First-principles data

crystal	system	functional	bilayer binding energy [J/m^2]
PbZnSeTe	sheet, 2L, θ = 180°, Se-over-hollow registry	LDA	0.219